Within r2SCAN, Rb3Sn2S2O8Cl3 (space group No. 12) is found to have a vibrational entropy (50 K) of 104 J/(mol K), a vibrational entropy (100 K) of 241 J/(mol K), a vibrational entropy (200 K) of 432 J/(mol K), a vibrational entropy (298 K) of 563 J/(mol K), a vibrational entropy (600 K) of 830 J/(mol K) and a vibrational entropy (1000 K) of 1044 J/(mol K).
LiUO5B (space group No. 14) was studied in r2SCAN, where its vibrational entropy (50 K) equals 12.0 J/(mol K), its vibrational entropy (100 K) equals 39.2 J/(mol K), its vibrational entropy (200 K) equals 97.6 J/(mol K), its vibrational entropy (298 K) equals 148.0 J/(mol K), its vibrational entropy (600 K) equals 258.4 J/(mol K) and its vibrational entropy (1000 K) equals 352.0 J/(mol K).
TaO (space group No. 221) was studied in r2SCAN, where its vibrational entropy (50 K) equals 3.0 J/(mol K), its vibrational entropy (100 K) equals 13.0 J/(mol K), its vibrational entropy (200 K) equals 31.6 J/(mol K), its vibrational entropy (298 K) equals 46.4 J/(mol K), its vibrational entropy (600 K) equals 77.4 J/(mol K) and its vibrational entropy (1000 K) equals 101.8 J/(mol K).
Within r2SCAN, CaAsP (space group No. 6) is found to have a vibrational entropy (50 K) of 8.1 J/(mol K), a vibrational entropy (100 K) of 28.8 J/(mol K), a vibrational entropy (200 K) of 66.6 J/(mol K), a vibrational entropy (298 K) of 93.0 J/(mol K), a vibrational entropy (600 K) of 143.1 J/(mol K) and a vibrational entropy (1000 K) of 180.9 J/(mol K).
Within r2SCAN+U, PtFeSbO6 (space group No. 163) is found to have a vibrational entropy (50 K) of 7.2 J/(mol K), a vibrational entropy (100 K) of 30.6 J/(mol K), a vibrational entropy (200 K) of 91.8 J/(mol K), a vibrational entropy (298 K) of 148.5 J/(mol K), a vibrational entropy (600 K) of 279.9 J/(mol K) and a vibrational entropy (1000 K) of 387.9 J/(mol K).
Within r2SCAN, LiInS2 (space group Pna21) is found to have a vibrational entropy (50 K) of 13.6 J/(mol K), a vibrational entropy (100 K) of 37.2 J/(mol K), a vibrational entropy (200 K) of 80.8 J/(mol K), a vibrational entropy (298 K) of 114.0 J/(mol K), a vibrational entropy (600 K) of 179.2 J/(mol K) and a vibrational entropy (1000 K) of 229.2 J/(mol K).
Within r2SCAN+rVV10, W2CrSe2S4 (space group No. 160) is found to have a vibrational entropy (50 K) of 17.1 J/(mol K), a vibrational entropy (100 K) of 60.3 J/(mol K), a vibrational entropy (200 K) of 152.1 J/(mol K), a vibrational entropy (298 K) of 225.0 J/(mol K), a vibrational entropy (600 K) of 370.8 J/(mol K) and a vibrational entropy (1000 K) of 482.4 J/(mol K).
RhInBa3O6 (space group No. 167) was studied in r2SCAN, where its vibrational entropy (50 K) equals 24 J/(mol K), its vibrational entropy (100 K) equals 82 J/(mol K), its vibrational entropy (200 K) equals 192 J/(mol K), its vibrational entropy (298 K) equals 278 J/(mol K), its vibrational entropy (600 K) equals 453 J/(mol K) and its vibrational entropy (1000 K) equals 590 J/(mol K).
Bi2Ca4O9 (space group No. 165) was studied in r2SCAN, where its vibrational entropy (50 K) equals 20 J/(mol K), its vibrational entropy (100 K) equals 75 J/(mol K), its vibrational entropy (200 K) equals 204 J/(mol K), its vibrational entropy (298 K) equals 315 J/(mol K), its vibrational entropy (600 K) equals 548 J/(mol K) and its vibrational entropy (1000 K) equals 732 J/(mol K).
indium beta-alumina (Al11InO17) was studied in r2SCAN, where its vibrational entropy (50 K) equals 26 J/(mol K), its vibrational entropy (100 K) equals 75 J/(mol K), its vibrational entropy (200 K) equals 226 J/(mol K), its vibrational entropy (298 K) equals 386 J/(mol K), its vibrational entropy (600 K) equals 780 J/(mol K) and its vibrational entropy (1000 K) equals 1122 J/(mol K).
BaCsPS4 (space group No. 62) was studied in r2SCAN+rVV10, where its vibrational entropy (50 K) equals 42.7 J/(mol K), its vibrational entropy (100 K) equals 100.8 J/(mol K), its vibrational entropy (200 K) equals 185.5 J/(mol K), its vibrational entropy (298 K) equals 244.3 J/(mol K), its vibrational entropy (600 K) equals 358.4 J/(mol K) and its vibrational entropy (1000 K) equals 445.9 J/(mol K).
Sr2SmSbO6 (space group P21/c) was studied in r2SCAN, where its vibrational entropy (50 K) equals 18 J/(mol K), its vibrational entropy (100 K) equals 67 J/(mol K), its vibrational entropy (200 K) equals 161 J/(mol K), its vibrational entropy (298 K) equals 235 J/(mol K), its vibrational entropy (600 K) equals 390 J/(mol K) and its vibrational entropy (1000 K) equals 513 J/(mol K).